formula; symmetry; system; functional; remark; total spin moment for q = +2 [Bohr magnetons]; total spin moment for q = -1 [Bohr magnetons]
4H-SiC; P6_3mc, #186; nitrogen at an interstitial site neighboring oxygen at an interstitial site (N_i–O_i); HSE06; N_i–O_i can rearrange into a lower defect; 1; 0